Computed values

Q: What does DFT-r2SCAN give for B4PAs2Sb in Pmm2 (-0.5% biaxial strain in the (100) plane)?
A: The longest center-to-vertex distance in the P coordination polyhedron is 2.025 Å and the ε⊥ (normal to the (100) plane) is 0.140 %.